crystal & symmetry & case & measured & method & remark & result \\
\hline
hexagonal Al$_{5}$VTi$_{2}$B$_{16}$ & P6/mmm & - & - & DFT-r2SCAN & - & crystallographic density D$_{x}$ 3.76 g/cm3; energy relative to the most stable decomposition products 24 meV per atom; cohesive energy 5.84 eV atom⁻¹; DOS at the Fermi level 0.19 per eV per atom \\
NaTl3Te2 & C2/m & - & - & r²SCAN+rVV10 & - & crystallographic density D$_{x}$ 6.82 g/cm3; energy relative to the most stable decomposition products 68 meV per atom; cohesive energy 2.66 eV atom⁻¹ \\
tetragonal PtCo$_{2}$Re & I$\bar{4}$m2 & - & - & DFT-r2SCAN & - & crystallographic density D$_{x}$ 16.12 g/cm3; cohesive energy 5.61 eV atom⁻¹; DOS at the Fermi level 0.682 per eV per atom \\
monoclinic ZrGa$_{2}$O$_{3}$ & P2$_{1}$/m & - & - & DFT-r2SCAN & - & crystallographic density D$_{x}$ 5.33 g/cm3; energy relative to the most stable decomposition products 175 meV per atom; cohesive energy 5.60 eV atom⁻¹; DOS at the Fermi level 0.07 per eV per atom \\
UO3 & Pnma & - & UO3 (orthorhombic): density = 8.34 g/cm³ (theoretical density) & DFT-r2SCAN & - & crystallographic density D$_{x}$ 6.55 g/cm3; energy relative to the most stable decomposition products -80 meV per atom; cohesive energy 6.73 eV atom⁻¹ \\
triclinic LiGeTe$_{2}$ & P$\bar{1}$ & - & LiGeTe2 (triclinic): density = 4.9 g/cm³ (X-ray density) & DFT-r2SCAN & - & crystallographic density D$_{x}$ 4.73 g/cm3; energy relative to the most stable decomposition products -15 meV per atom; cohesive energy 2.99 eV atom⁻¹ \\
tetragonal CaSe$_{2}$ & I4/mcm & - & - & DFT-r2SCAN & - & crystallographic density D$_{x}$ 4.46 g/cm3; cohesive energy 3.87 eV atom⁻¹ \\
orthorhombic FeUSi & Pnma & nonmagnetic calculation & - & DFT-r2SCAN & - & crystallographic density D$_{x}$ 11.86 g/cm3; cohesive energy 5.19 eV atom⁻¹; DOS at the Fermi level 1.515 per eV per atom \\
tetragonal CuGe$_{2}$Te$_{4}$ & P$\bar{4}$2m & - & - & r²SCAN+rVV10 & - & crystallographic density D$_{x}$ 5.81 g/cm3 \\
tetragonal Al$_{3}$BaLiN$_{4}$ & I4$_{1}$/a & - & - & r²SCAN+rVV10 & - & crystallographic density D$_{x}$ 4.33 g/cm3; energy relative to the most stable decomposition products 28 meV per atom; cohesive energy 5.15 eV atom⁻¹ \\
amorphous In$_{8}$Sb$_{57}$Te$_{35}$ & - & - & - & r²SCAN+rVV10 & a learned potential made the glass & dens. 6.104 g/cm3; Young modulus 27.664 GPa; mean coordination number 2.972; bond length (mean) 2.920 Å; per-atom formation energy 0.015 eV atom⁻¹ \\
orthorhombic SnAl$_{2}$As$_{2}$ & Amm2 & - & - & r²SCAN+rVV10 & - & crystallographic density D$_{x}$ 4.42 g/cm3; energy relative to the most stable decomposition products 42 meV per atom; cohesive energy 3.86 eV atom⁻¹; DOS at the Fermi level 0.09 per eV per atom \\
amorphous Ge$_{44}$Te$_{32}$Se$_{24}$ & - & - & - & r²SCAN+rVV10 & a learned potential made the glass & dens. 5.144 g/cm3; Young modulus 25.911 GPa; mean coordination number 2.867; bond length (mean) 2.606 Å; per-atom formation energy -0.031 eV atom⁻¹ \\
tetragonal PbAl & P4/mmm & - & - & DFT-PBEsol & - & crystallographic density D$_{x}$ 8.059 g/cm3; mean distance to the closest neighbouring atom 3.191 Å; average distance between Pb and its 12 nearest neighbours 3.252 Å; average distance between Al and its 12 nearest neighbours 3.252 Å \\
Sr2Zn2In2Cd3Ga & C2 & - & - & DFT-r2SCAN & - & crystallographic density D$_{x}$ 6.403 g/cm3; mean distance to the closest neighbouring atom 2.817 Å; a-axis lattice constant 6.446 Å; b lattice parameter 11.76 Å; c 6.447 Å; angle β between the conventional lattice vectors a and c 90.18 deg \\
hexagonal ScC$_{3}$N$_{5}$ & P$\bar{6}$ & - & - & r²SCAN+rVV10 & - & crystallographic density D$_{x}$ 1.87 g/cm3; energy relative to the most stable decomposition products 234 meV per atom; cohesive energy 6.03 eV atom⁻¹ \\